Simulation summary

G0W0 with the Bethe-Salpeter equation (from r²SCAN) run on MgGeO3 ilmenite finished: lowest direct excitonic transition energy from G₀W₀ and the Bethe–Salpeter equation = 6.81 eV, computed binding energy of the exciton associated with the optical gap = 0.41 eV